{"formula": "Cu2Zr", "sg": "Cmcm", "xc": "r²SCAN", "ω_p [eV]": 2.37, "RMS Fermi velocity [×10⁵ m/s]": 3.42, "product of electrical resistivity ρ and carrier mean free path λ [×10⁻¹⁶ Ω m²]": 32.8, "lowest Drude plasma frequency [eV]": 1.52, "ω_p,max [eV]": 3.04, "ρ_0λ along the best axis [×10⁻¹⁶ Ω m²]": 20.5}
{"formula": "Ir6ScZr5", "sg": "C2/m", "xc": "r²SCAN", "imaginary part of the dielectric constant due to interband transitions at 0.5 eV": 58, "imaginary part of the dielectric constant due to interband transitions at 0.75 eV": 42, "imaginary part of the dielectric constant due to interband transitions at 1 eV": 31, "imaginary part of the dielectric constant due to interband transitions at 1.25 eV": 31, "imaginary part of the dielectric constant due to interband transitions at 1.5 eV": 28, "imaginary part of the dielectric constant due to interband transitions at 2 eV": 22}